Sr4LaTi5O15 (space group C2/m) | r2SCAN+rVV10 | plasma frequency ωp along a 2.25 eV | plasma frequency along the b axis 2.25 eV | c-axis plasma energy ħω_p 2.25 eV | plasma frequency maximized over polarization directions 2.26 eV